Calculated properties

r²SCAN gives a (102) slab of Ce₃OsSi [Fmmm, #69] a γ_surf of 1.02 J m⁻².

HSE gives a (010) slab of RbInP [C2/m, #12] (4.2 Å thick layer) a γ_surf of 0.41 J m⁻².

r²SCAN gives a (111) slab of PdGa₂ [Fm3̄m, #225] a γ_surf of 0.96 J m⁻².

r2SCAN+rVV10 predicts that a (211) slab of Cd₁₄SnTe₁₆ [I4̄2m, #121] (remark: may be polar) has a γ_surf of 0.45 J m⁻².

r²SCAN gives the (041) surface of CaTi2O5 [Cmcm] a γ_surf of 0.96 J m⁻².

r2SCAN+rVV10 gives a (100) slab of Zn₂SnSe₄ [I4̄2m, #121] (2 Se termination above Zn₂Sn) a γ_surf of 0.51 J m⁻².

revTPSS predicts that a (110) slab of AgBO₂ [I4̄2d, #122] (14.8 Å thick layer) (remark: doubtful: it includes the strain energy of another functional's geometry) has a γ_surf of 0.39 J m⁻².

Measurements on Cu0.4Au0.6 (alloy) find a mean surface energy of 0.91 J/m² (1123 K). r²SCAN predicts that a (110) slab of Au₃Cu₂ [I4/mmm, #139] (6.0 Å thick layer) has a γ_surf of 1.25 J m⁻².

r²SCAN predicts that a (112̄0) slab of SrTiSb₂ [R3̄m, #166] (6.2 Å thick layer) has a γ_surf of 0.75 J m⁻².

GGA-PBEsol predicts that a (110) slab of Ni₄CuAl₃ [P4/mmm, #123] (8.1 Å thick layer) has a γ_surf of 1.85 J m⁻².

r²SCAN predicts that a (121) slab of LiInGeO₄ [Pnma, #62] has a γ_surf of 1.15 J m⁻².

r2SCAN+rVV10 gives a (111) slab of Ba₆ZrO₈ [Fm3̄m, #225] a γ_surf of 0.83 J m⁻².

r²SCAN gives the (100) surface of V5GaAl2 [I4/mmm] (7.3 Å film) a γ_surf of 2.13 J m⁻².

r²SCAN gives the (001) surface of Rb2WO4 [Pnma] (remark: perhaps lowered by a distortion) a γ_surf of 0.27 J m⁻².

r²SCAN gives the (100) surface of Cu2WO5 [C2/m] (ending in 2 O over Cu) a γ_surf of 0.60 J m⁻².

r²SCAN predicts that the (110) surface of Pt3Al [Pm-3m] (ending in half a plane of Pt over PtAl) has a γ_surf of 1.98 J m⁻².